Computed values

C14H9BrN2O2 (P21) was studied in r²SCAN+rVV10, where its C 2p electron count per atom (filled states) equals 2.7, its band center ε_2p − E_VBM of occupied C states equals -4.88 eV, its H 1s electron count per atom (filled states) equals 0.7, its band center ε_1s − E_VBM of occupied H states equals -5.87 eV, its O 2p electron count per atom (filled states) equals 4.4 and its band center ε_2p − E_VBM of occupied O states equals -5.37 eV. NaNdSe2 (R-3m) (T = 300 K) was studied in r²SCAN+rVV10, where its median phonon group velocity (heat-carrying modes, κ_max direction) equals 1.5 km/s and its median relaxation time of heat-carrying phonons along the highest-κ direction equals 11 ps.